DFT results

Na2UO2(P2O7) in Pna21 by r²SCAN -> nearest-neighbour P–O distance 1.50 angstrom, nearest-neighbour U–O distance 1.78 angstrom, nearest-neighbour Na–O distance 2.25 angstrom
rhombohedral Ta₂WMoO₁₁ in No. 160, Zr dopant on a Ta site (site 2 of 2), site fraction 1/4 by DFT-LDA (remark: doubtful: it includes the strain energy of another functional's geometry) -> substitutional energy 1.3 eV